First-principles data

According to rVV10, MgCaSbI (space group #166) has a unit-cell volume (hexagonal axes, Z = 6) of 804.4 Å³ and a volume per atom of 33.52 Å³.
According to HSEsol, NaK5S3 (space group #44) has a unit-cell volume of 561.4 Å³, a number of formula units Z of 2 and a volume per atom of 31.19 Å³.
At the DFT-r2SCAN level, ZnBa2S3 (space group #62) shows a unit-cell volume (24 atoms) of 645.6 Å³.
At the EAM (force field) level, Ti3AlCu12 (space group Fmm2) shows a unit-cell volume (64 atoms) of 860.6 Å³ and a volume per atom of 13.45 Å³.
At the DFT-r2SCAN level, Ag2BaSiO4 (space group #23) shows a unit-cell volume of 235.5 Å³, a number of atoms in the cell of 16 and a volume per atom of 14.72 Å³.
At the DFT-r2SCAN level, Ca3AtO6 (space group #148) shows a unit-cell volume (hexagonal axes, 60 atoms) of 911.4 Å³ and a volume per atom of 15.19 Å³.
According to DFT-HSE06, RuCoAg2Al6 (space group P3m1) has a unit-cell volume (10 atoms) of 157.9 Å³ and a volume per atom of 15.79 Å³.
At the DFT-r2SCAN level, Zn8CuHf3 (space group #160) shows a unit-cell volume (hexagonal axes, 36 atoms) of 557.3 Å³.
At the OFR2 level, NiTiSc (space group #62) shows a unit-cell volume (Z = 4) of 197.9 Å³.
At the DFT-r2SCAN level, Mg2Cd2Se2TeS (space group P1) shows a unit-cell volume (8 atoms) of 225.2 Å³.
According to PET-OMat-S (machine-learned potential), CdZnSeTe (space group #156) has a unit-cell volume (4 atoms) of 118.9 Å³.
According to r²SCAN+rVV10, LuNa3I6 (space group #5) has a unit-cell volume of 737.4 Å³ and a number of atoms in the cell of 20.
According to DFT-PBE, Er3V2Se8 (space group R-3c) has a unit-cell volume (hexagonal axes, 78 atoms) of 1882 Å³.
At the DFT-r2SCAN level, Lu3Ni4Ir2B3 (space group C222) shows a unit-cell volume (24 atoms) of 325.4 Å³ and a volume per atom of 13.56 Å³.
At the PET-OMat-S (machine-learned potential) level, GaIn5Co8Ru2 (space group #139) shows a unit-cell volume (32 atoms) of 458.1 Å³.
At the EAM (force field) level, omega-Mo (remark: doubtful: it relaxed to a cell whose proportions differ from the given one's by over 8%) shows a unit-cell volume (3 atoms) of 50.81 Å³.
At the SOGGA level, Rh5Fe2Si (space group #55) shows a unit-cell volume of 205.7 Å³ and a number of atoms in the cell of 16.
According to DFT-HSE06, Ir4Zn3Sn (space group I4/mmm) has a unit-cell volume of 229.4 Å³ and a number of atoms in the cell of 16.
At the PBE+U level, VAgKF6 (space group #216) shows a unit-cell volume (36 atoms) of 643.7 Å³.
At the DFT-r2SCAN level, Sc4Pd3Si (space group Im-3m) shows a unit-cell volume (16 atoms) of 286.4 Å³.
At the DFT-PBE level, La3Pt4Zn4 (space group Immm) shows a unit-cell volume (Z = 2) of 458.5 Å³.
According to rVV10, BiSrSe2F (space group #129) has a unit-cell volume (10 atoms) of 259.8 Å³.
According to LAK, layered CoLiO2 (space group #166) has a unit-cell volume (hexagonal axes) of 98.84 Å³ and a number of atoms in the cell of 12.
According to BLYP, rock-salt CaSe (space group Fm-3m) has a unit-cell volume of 220.3 Å³ and a number of atoms in the cell of 8.
According to DFT-PBE, Al2In4P3Sb3 (space group #156) has a unit-cell volume (Z = 1) of 353.2 Å³.
At the MACE-MPA-0 (machine-learned potential) level, KHS (space group R3m) shows a unit-cell volume (hexagonal axes) of 222.7 Å³ and a number of formula units Z of 3.
At the r²SCAN+SOC level, Zn4ZrHf (space group #71) shows a unit-cell volume of 200.9 Å³ and a number of atoms in the cell of 12.
At the DFT-r2SCAN level, Ga7MgAc2 (space group #115) shows a unit-cell volume (Z = 1) of 219.9 Å³.
At the DFT (LDA) level, C6H4N2O4 (space group #14) shows a unit-cell volume (32 atoms) of 302.6 Å³ and a volume per atom of 9.457 Å³.
According to DFT (LDA), Pd2HfMg (space group #225) has a unit-cell volume (Z = 4) of 258.8 Å³.
At the r²SCAN+U+rVV10 level, Fe2MnCsBr8 (space group #8) shows a unit-cell volume of 786.0 Å³ and a number of formula units Z of 2.
At the PBE0 level, MgPb2F6 (space group #139) shows a unit-cell volume of 246.8 Å³ and a number of formula units Z of 2.